First-principles data

According to DFT (r2SCAN), Nb4InC2As (space group P-6m2) has an avg. Bader charge (Nb) of 1.36 e, an avg. Bader charge (In) of -0.55 e, an avg. Bader charge (C) of -1.89 e and an avg. Bader charge (As) of -1.11 e.